Q: What does r²SCAN+rVV10 give for Ruddlesden-Popper barium orthostannate [No. 139]?
A: The unit cell volume (Z = 2) is 227.5 Å³ and the volume per atom is 16.25 Å³.

Q: What does WC give for Hf$_{5}$Zn$_{4}$Al [No. 123]?
A: The unit cell volume (Z = 1) is 175.8 Å³.